compound, symmetry, method, result
EuCeB8, "Cmmm, No. 65", DFT-r2SCAN, E_above_hull 0.0 meV/atom; energy of cohesion 6.17 eV/atom; N(EF) 0.31 per eV per atom; unenhanced Sommerfeld coefficient γ 7.2 mJ/(mol K²); crystal density 5.95 g/cm³
ZnIr2Mg6, "P42/mnm, No. 136", DFT-r2SCAN, E_above_hull 80 meV/atom; energy of cohesion 3.16 eV/atom; N(EF) 0.28 per eV per atom; unenhanced Sommerfeld coefficient γ 5.85 mJ/(mol K²); crystal density 6.53 g/cm³; ΔEf with SOC -0.256 eV/atom
RuLuB4, "Pbam, No. 55", DFT-r2SCAN, E_above_hull 0.0 meV/atom; energy of cohesion 6.59 eV/atom; N(EF) 0.14 per eV per atom; unenhanced Sommerfeld coefficient γ 1.98 mJ/(mol K²); crystal density 9.02 g/cm³
In4Ag3Sr2Ge, "P-4m2, No. 115", DFT-r2SCAN, E_above_hull 53 meV/atom; energy of cohesion 2.91 eV/atom; N(EF) 0.40 per eV per atom; unenhanced Sommerfeld coefficient γ 9.5 mJ/(mol K²); crystal density 6.76 g/cm³
Ga12PdNd2, "P4/nbm, No. 125", DFT-r2SCAN, E_above_hull 0.0 meV/atom; N(EF) 0.24 per eV per atom; unenhanced Sommerfeld coefficient γ 8.5 mJ/(mol K²); crystal density 7.17 g/cm³
NiCo, "C2, No. 5", DFT-r2SCAN, E_above_hull 34 meV/atom; energy of cohesion 4.68 eV/atom; N(EF) 0.92 per eV per atom; unenhanced Sommerfeld coefficient γ 4.32 mJ/(mol K²); crystal density 9.22 g/cm³
Ti3RhIrIn3, P-6, DFT-r2SCAN, E_above_hull 0.0 meV/atom; energy of cohesion 4.81 eV/atom; N(EF) 0.33 per eV per atom; unenhanced Sommerfeld coefficient γ 6.24 mJ/(mol K²); crystal density 9.23 g/cm³; ΔEf with SOC -0.587 eV/atom
Zr5Si2Bi2, Cmce, DFT-r2SCAN, E_above_hull 0.0 meV/atom; energy of cohesion 5.46 eV/atom; N(EF) 0.65 per eV per atom; unenhanced Sommerfeld coefficient γ 13.77 mJ/(mol K²); crystal density 7.93 g/cm³; ΔEf with SOC -0.739 eV/atom
AgCo4La8, "C2/m, No. 12", DFT-r2SCAN, E_above_hull 102 meV/atom; energy of cohesion 4.08 eV/atom; N(EF) 0.79 per eV per atom; unenhanced Sommerfeld coefficient γ 24.2 mJ/(mol K²); crystal density 6.31 g/cm³
Al4Ga3Nb2, "C2/m, No. 12", DFT-r2SCAN, E_above_hull 104 meV/atom; energy of cohesion 4.28 eV/atom; N(EF) 0.35 per eV per atom; unenhanced Sommerfeld coefficient γ 7.38 mJ/(mol K²); crystal density 5.80 g/cm³
Sn2MnNaCl8, "P2/m, No. 10", r2SCAN+U+rVV10, E_above_hull 104 meV/atom; N(EF) 0.28 per eV per atom; unenhanced Sommerfeld coefficient γ 7.9 mJ/(mol K²); crystal density 3.18 g/cm³; ΔEf with SOC -1.324 eV/atom
ZnRuMo, "I4mm, No. 107", DFT-r2SCAN, E_above_hull 81 meV/atom; energy of cohesion 4.49 eV/atom; N(EF) 0.47 per eV per atom; unenhanced Sommerfeld coefficient γ 3.30 mJ/(mol K²); crystal density 10.19 g/cm³
GaIn2Mg4, "Immm, No. 71", DFT-r2SCAN, E_above_hull 81 meV/atom; energy of cohesion 2.13 eV/atom; N(EF) 0.27 per eV per atom; unenhanced Sommerfeld coefficient γ 4.41 mJ/(mol K²); crystal density 4.20 g/cm³
Hf2Se3, "C2/c, No. 15", DFT-r2SCAN, E_above_hull 84 meV/atom; energy of cohesion 5.44 eV/atom; N(EF) 0.41 per eV per atom; unenhanced Sommerfeld coefficient γ 4.80 mJ/(mol K²); crystal density 8.82 g/cm³; ΔEf with SOC -1.376 eV/atom
Nb5TaSb2, "P-4m2, No. 115", DFT-r2SCAN, E_above_hull 1 meV/atom; energy of cohesion 5.98 eV/atom; N(EF) 0.32 per eV per atom; unenhanced Sommerfeld coefficient γ 6.08 mJ/(mol K²); crystal density 10.04 g/cm³; ΔEf with SOC -0.329 eV/atom
Ho3NiGe2, Pnma, DFT-r2SCAN, E_above_hull 0.0 meV/atom; N(EF) 0.44 per eV per atom; unenhanced Sommerfeld coefficient γ 6.18 mJ/(mol K²); crystal density 8.91 g/cm³; non-4f contribution to the total magnetic moment 0.81 μB per formula unit